First-principles data

Q: What does rVV10 give for rhombohedral CsIrS2 (R3m)?
A: The volume of the unit cell (hexagonal axes) is 279.0 Å³ and the number of formula units Z is 3.

Q: What does r2SCAN+U give for orthorhombic Ca4NiO5 (Immm)?
A: The volume of the unit cell (20 atoms) is 257.0 Å³.

Q: What does PET-OMat-S (machine-learned potential) give for tetragonal Rh2CoSb (I4/mmm)?
A: The volume of the unit cell is 117.9 Å³ and the number of formula units Z is 2.

Task: estimate the r²SCAN result for tetragonal CaNaO2 (P4/mmm).
Answer: volume of the unit cell 53.87 Å³ and number of formula units Z 1

Task: estimate the r2SCAN+rVV10 result for triclinic Au2SnF8 (P-1).
Answer: volume of the unit cell 156.6 Å³ and number of formula units Z 1

Task: estimate the PBEsol result for tetragonal LuNiSi (I41md).
Answer: volume of the unit cell 200.6 Å³ and number of formula units Z 4

Task: estimate the MACE-MPA-0 (machine-learned potential) result for monoclinic Sc4STe5 (C2/m).
Answer: volume of the unit cell 567.6 Å³ and number of formula units Z 2

Task: estimate the rigid-ion Morse (force field) result for monoclinic SnGe3O8 (C2/m).
Answer: volume of the unit cell 240.0 Å³ and number of formula units Z 2

Q: What does r²SCAN give for In4AsP3 (Cm)?
A: The volume of the unit cell (16 atoms) is 422.6 Å³.

Q: What does SevenNet-l3i5 (machine-learned potential) give for hexagonal VNiC (P-62m) (remark: doubtful: it relaxed to a cell whose proportions differ from the given one's by over 8%)?
A: The volume of the unit cell is 81.01 Å³ and the number of formula units Z is 3.

Q: What does revPBE give for cubic Mg8SnGe3 (Pm-3m)?
A: The volume of the unit cell is 286.2 Å³, the number of formula units Z is 1 and the volume per atom is 23.85 Å³.

Task: estimate the r2SCAN+rVV10 result for corundum-type Mg4Ta2O9.
Answer: volume of the unit cell (Z = 2) 320.4 Å³

Q: What does PBEsol give for Pt3NiTi2Si2 (Pm)?
A: The volume of the unit cell is 114.9 Å³ and the number of formula units Z is 1.

Q: What does r²SCAN give for monoclinic MgOsO4 (P21/c)?
A: The volume of the unit cell is 129.7 Å³ and the number of atoms in the cell is 12.

Task: estimate the rVV10 result for La2SnBr2 (R-3m).
Answer: volume of the unit cell (hexagonal axes) 539.2 Å³, number of formula units Z 3 and volume per atom 35.95 Å³

Task: estimate the r²SCAN result for Mg4LaGa3 (P4/mmm).
Answer: volume of the unit cell (Z = 1) 180.3 Å³

Q: What does r²SCAN give for Ca4AlSi3 (Pmm2)?
A: The volume of the unit cell is 199.0 Å³ and the number of atoms in the cell is 8.

Q: What does HSEsol give for AgPb2Nb3O10 (Cm)?
A: The volume of the unit cell (Z = 8) is 1747 Å³.

Q: What does MS-B86bl give for tetragonal MgYZr2C (P4/mmm)?
A: The volume of the unit cell (Z = 1) is 105.7 Å³.

Task: estimate the PBEsol result for tetragonal La2FeAlO6 (P4/mmm).
Answer: volume of the unit cell (10 atoms) 108.6 Å³

Q: What does LDA give for cinnabar-type HgSe?
A: The volume of the unit cell (6 atoms) is 145.1 Å³ and the volume per atom is 24.19 Å³.

Q: What does PET-OMAD-S (machine-learned potential) give for orthorhombic AuCuZn2 (Pmmn)?
A: The volume of the unit cell is 110.4 Å³ and the number of formula units Z is 2.

Q: What does r²SCAN give for orthorhombic NaBC5 (Imm2)?
A: The volume of the unit cell is 305.5 Å³ and the number of formula units Z is 4.

Q: What does r2SCAN+rVV10 give for trigonal NbZrSTe3 (P3m1)?
A: The volume of the unit cell (Z = 1) is 160.4 Å³.

Q: What does N12 give for orthorhombic Sr2SnTe3Se (Ama2)?
A: The volume of the unit cell (28 atoms) is 984.4 Å³ and the volume per atom is 35.16 Å³.

Task: estimate the PBEsol0+SOC result for rhombohedral Mg2Hg2Zn3Te7 (R3m).
Answer: volume of the unit cell (hexagonal axes) 1298 Å³ and number of formula units Z 3

Task: estimate the PBE+D3(BJ) result for hexagonal NbReS2Te2 (P-6m2).
Answer: volume of the unit cell 119.1 Å³, number of formula units Z 1 and volume per atom 19.84 Å³

Task: estimate the r²SCAN result for Sc4TiRu5 (P4/mmm).
Answer: volume of the unit cell (10 atoms) 158.6 Å³

Task: estimate the PBE result for TaSTe (F-43m).
Answer: volume of the unit cell 1202 Å³, number of atoms in the cell 48 and volume per atom 25.04 Å³

Q: What does PBEsol give for tetragonal NiAgCu2 (I4/mmm)?
A: The volume of the unit cell (8 atoms) is 99.09 Å³.

Q: What does PBEsol give for tetragonal TiTaGe (I4/mmm)?
A: The volume of the unit cell (12 atoms) is 200.1 Å³.

Q: What does r²SCAN give for triclinic CoIrSb2O8 (P-1)?
A: The volume of the unit cell is 133.9 Å³ and the number of atoms in the cell is 12.